{"compound": "MgPbSn2Te4", "space_group": "P2/m", "method": "r2SCAN", "volume of the unit cell [Å³]": 253.3, "number of formula units Z": 1, "volume per atom [Å³]": 31.66}
{"compound": "Hg4PoTe3", "space_group": "Pm-3m", "method": "PBEsol", "volume of the unit cell [Å³]": 220.7, "number of formula units Z": 1}
{"compound": "PtIr3Ge2Si2", "space_group": "Amm2", "method": "SevenNet-0 (machine-learned potential)", "volume of the unit cell (16 atoms) [Å³]": 237.3, "volume per atom [Å³]": 14.83}
{"compound": "Ni2RhSi4", "space_group": "R-3m", "method": "r2SCAN", "volume of the unit cell (hexagonal axes) [Å³]": 280.3, "number of atoms in the cell": 21}
{"compound": "Ag2SiSe3", "space_group": "Imm2", "method": "PBEsol", "volume of the unit cell [Å³]": 287.7, "number of formula units Z": 2, "volume per atom [Å³]": 23.97}
{"compound": "Au2SiS3", "space_group": "Cmc21", "method": "PBEsol", "volume of the unit cell (Z = 4) [Å³]": 555.4, "volume per atom [Å³]": 23.14}
{"compound": "Ge2Y2O5", "space_group": "P-3m1", "method": "rev-vdW-DF2", "volume of the unit cell [Å³]": 132.7, "number of atoms in the cell": 9}
{"compound": "B2 ScRh", "space_group": "Pm-3m", "method": "LDA", "volume of the unit cell (Z = 1) [Å³]": 31.35}
{"compound": "Ga5Al2As4Sb3", "space_group": "R3m", "method": "r2SCAN", "volume of the unit cell (hexagonal axes, 42 atoms) [Å³]": 1068}
{"compound": "Pt3RhTe8", "space_group": "R-3m", "method": "r2SCAN+rVV10", "volume of the unit cell (hexagonal axes, Z = 3) [Å³]": 972.0}
{"compound": "Rb2LiAgThO4", "space_group": "Cm", "method": "PBEsol", "volume of the unit cell [Å³]": 312.1, "number of formula units Z": 2}
{"compound": "CH7P7O4", "space_group": "Pc", "method": "r2SCAN+D3(BJ)", "volume of the unit cell [Å³]": 546.2, "number of atoms in the cell": 38}
{"compound": "PdHfS2", "space_group": "P3m1", "method": "r2SCAN", "volume of the unit cell (Z = 1) [Å³]": 76.96, "volume per atom [Å³]": 19.24}
{"compound": "KLaHf2O6", "space_group": "P4/mmm", "method": "mBEEF", "volume of the unit cell (10 atoms) [Å³]": 136.6, "volume per atom [Å³]": 13.66}
{"compound": "RbNaAuBr4", "space_group": "Pmmm", "method": "r2SCAN", "volume of the unit cell [Å³]": 232.6, "number of atoms in the cell": 7, "volume per atom [Å³]": 33.23}
{"compound": "TlSe-type In0.5Ga0.5Te", "method": "r2SCAN", "volume of the unit cell (16 atoms) [Å³]": 494.9}
{"compound": "SbBO2F2", "space_group": "P4bm", "method": "r2SCAN+D4", "volume of the unit cell [Å³]": 134.3, "number of formula units Z": 2, "volume per atom [Å³]": 11.19}
{"compound": "Sr3RuO5", "space_group": "P4/nbm", "method": "r2SCAN", "volume of the unit cell [Å³]": 528.5, "number of atoms in the cell": 36}
{"compound": "LuWO4", "space_group": "Cmmm", "method": "PBEsol", "volume of the unit cell [Å³]": 149.2, "number of atoms in the cell": 12}
{"compound": "HfSnS3Se", "space_group": "Imm2", "method": "PBEsol", "volume of the unit cell (24 atoms) [Å³]": 569.5}
{"compound": "NaCa2NTe", "space_group": "C2/m", "method": "PBEsol", "remark": "doubtful: it relaxed to a cell whose proportions differ from the given one's by over 8%", "volume of the unit cell (10 atoms) [Å³]": 216.7}
{"compound": "ordered Hg0.5Zn0.5Se0.625S0.375", "space_group": "P1", "method": "HSE06", "volume of the unit cell (16 atoms) [Å³]": 396.6, "volume per atom [Å³]": 24.79}
{"compound": "Ti2CuAl", "space_group": "Pmmm", "method": "EAM (force field)", "remark": "doubtful: it relaxed to a cell whose proportions differ from the given one's by over 8%", "volume of the unit cell [Å³]": 64.22, "number of atoms in the cell": 4, "volume per atom [Å³]": 16.06}
{"compound": "CdHgO2", "space_group": "R-3m", "method": "PBEsol", "volume of the unit cell (hexagonal axes) [Å³]": 197.4, "number of atoms in the cell": 12}
{"compound": "CuFeF6", "space_group": "R-3", "method": "r2SCAN+U", "volume of the unit cell (hexagonal axes, 24 atoms) [Å³]": 284.6}
{"compound": "Ge4Si7C", "space_group": "Pm", "method": "PET-OMAD-S (machine-learned potential)", "volume of the unit cell (Z = 1) [Å³]": 226.3}
{"compound": "Pt3Pd3Ge2Si", "space_group": "Amm2", "method": "OFR2", "volume of the unit cell [Å³]": 265.2, "number of formula units Z": 2}
{"compound": "FeB-type HfSi", "space_group": "Pnma", "method": "PBEsol", "volume of the unit cell (Z = 4) [Å³]": 133.5}
{"compound": "TiIrCoAl", "space_group": "F-43m", "method": "PET-OMat-S (machine-learned potential)", "volume of the unit cell [Å³]": 218.0, "number of atoms in the cell": 16}
{"compound": "layered LiCoO2", "space_group": "R-3m", "method": "r2SCAN+rVV10", "volume of the unit cell (hexagonal axes, Z = 3) [Å³]": 94.32}
{"compound": "ordered HgS0.75Se0.25", "space_group": "Pm", "method": "r2SCAN", "volume of the unit cell (8 atoms) [Å³]": 215.2}
{"compound": "Sr2BiNbO6", "space_group": "Amm2", "method": "r2SCAN", "volume of the unit cell (20 atoms) [Å³]": 461.0, "volume per atom [Å³]": 23.05}